Calculated properties

Q: What does HSE06 give for indium incorporated on the cadmium sublattice (InCd) in AgCd2GaSe4 [I-42m]?
A: The (+1/0) thermodynamic transition level above the valence band edge is 1.43 eV and the (+1/0) thermodynamic transition level below the conduction band edge is 0.01 eV.

Task: estimate the r²SCAN with HSE06 band edges result for molybdenum incorporated on the vanadium sublattice (Mo_V) in O9V2Zn4 [P2_1] (Wyckoff position 2a (0.04, 0.7, 0.56)) (remark: further charges may be stable).
Answer: (+1/0) thermodynamic transition level above the valence band edge 3.09 eV and (+1/0) thermodynamic transition level below the conduction band edge 0.90 eV

Q: What does r²SCAN with HSE06 band edges give for the hydrogen interstitial (H_i) in AsIrSb [P2_1/c]?
A: The (+1/-1) thermodynamic transition level above the valence band edge is 1.11 eV and the (+1/-1) thermodynamic transition level below the conduction band edge is 0.16 eV.

Q: What does HSE06 give for Li on Be's site in CdBeS2 [I-42d]?
A: The (+1/-1) thermodynamic transition level above the valence band edge is 0.45 eV and the (+1/-1) thermodynamic transition level below the conduction band edge is 3.07 eV.

Q: What does HSE06 give for Zr on Zn's site in zinc-blende ZnSe [F-43m] (remark: further charges may be stable)?
A: The (+2/+1) thermodynamic transition level above the valence band edge is 1.35 eV, the (+2/+1) thermodynamic transition level below the conduction band edge is 1.06 eV, the (+1/0) thermodynamic transition level above the valence band edge is 2.27 eV and the (+1/0) thermodynamic transition level below the conduction band edge is 0.15 eV.

Task: estimate the HSE06 result for antimony incorporated on the germanium sublattice (SbGe) in CdCu2GeS3Te [Cm].
Answer: (+1/0) thermodynamic transition level above the valence band edge 0.73 eV, (+1/0) thermodynamic transition level below the conduction band edge 0.47 eV, (0/-1) thermodynamic transition level above the valence band edge 0.97 eV and (0/-1) thermodynamic transition level below the conduction band edge 0.23 eV

Q: What does r²SCAN with HSE06 band edges give for Tm on Ag's site in Ag2ZnGeSe4 [I-4] (site 2c at 0 0.5 0.25) (remark: further charges may be stable; 4f levels left out)?
A: The (+2/0) thermodynamic transition level above the valence band edge is 1.04 eV and the (+2/0) thermodynamic transition level below the conduction band edge is 0.22 eV.

Task: estimate the HSE06 result for fluorine incorporated on the oxygen sublattice (FO) in huntite-type holmium aluminium borate (Wyck. 9e, frac. coords [0.85, 0, 0.5]) (remark: 4f levels left out).
Answer: (+1/-1) thermodynamic transition level above the valence band edge 5.71 eV and (+1/-1) thermodynamic transition level below the conduction band edge 1.81 eV

Q: What does r²SCAN with HSE06 band edges give for fluorine incorporated on the oxygen sublattice (FO) in melilite-type Ba2Ge2O7Zn (8f lattice site located at 0.08, 0.18, 0.81)?
A: The (+1/-1) thermodynamic transition level above the valence band edge is 3.44 eV and the (+1/-1) thermodynamic transition level below the conduction band edge is 1.60 eV.

Task: estimate the HSE06 result for S vacancy in Mg2ZnSe2S [Cmc21].
Answer: (+2/0) thermodynamic transition level above the valence band edge 1.78 eV, (+2/0) thermodynamic transition level below the conduction band edge 1.75 eV, (0/-1) thermodynamic transition level above the valence band edge 3.45 eV and (0/-1) thermodynamic transition level below the conduction band edge 0.09 eV

Q: What does r²SCAN with HSE06 band edges give for barium incorporated on the cesium sublattice (BaCs) in B2CsNbO6 [Pmn2_1] (remark: further charges may be stable)?
A: The (+1/0) thermodynamic transition level above the valence band edge is 3.93 eV.

Q: What does r²SCAN with HSE06 band edges give for interstitial O in Zr3GeO8 [I-42m]?
A: The (0/-2) thermodynamic transition level above the valence band edge is 2.31 eV and the (0/-2) thermodynamic transition level below the conduction band edge is 3.41 eV.

Task: estimate the PBE0 result for lanthanum incorporated on the hafnium sublattice adjacent to strontium incorporated on the hafnium sublattice (LaHf–SrHf) in ordered Hf0.5Zr0.5O2 [Pc] (atomically ordered alloy) (remark: the host may rearrange around La_Hf–Sr_Hf(+2); the host may rearrange around La_Hf–Sr_Hf(+1)).
Answer: (+2/+1) thermodynamic transition level above the valence band edge 0.84 eV

Q: What does r²SCAN with HSE06 band edges give for the hydrogen interstitial (H_i) in Mg3N2 (trimagnesium dinitride) [Ia-3]?
A: The (+1/-1) thermodynamic transition level above the valence band edge is 2.53 eV and the (+1/-1) thermodynamic transition level below the conduction band edge is 0.22 eV.

Q: What does HSE06 give for a missing barium atom (VBa) in As2BaGe2 [P4_2mc] (Wyckoff position 2a (0, 0, 0))?
A: The (0/-1) thermodynamic transition level above the valence band edge is 0.00 eV, the (0/-1) thermodynamic transition level below the conduction band edge is 0.70 eV, the (-1/-2) thermodynamic transition level above the valence band edge is 0.04 eV and the (-1/-2) thermodynamic transition level below the conduction band edge is 0.66 eV.

Q: What does HSE06 give for silver incorporated on the zinc sublattice adjacent to sodium incorporated on the zinc sublattice (AgZn–NaZn) in zinc-blende ZnS (remark: the host may rearrange around Ag_Zn–Na_Zn(+1))?
A: The (+1/0) thermodynamic transition level above the valence band edge is 0.05 eV and the (+1/0) thermodynamic transition level below the conduction band edge is 3.32 eV.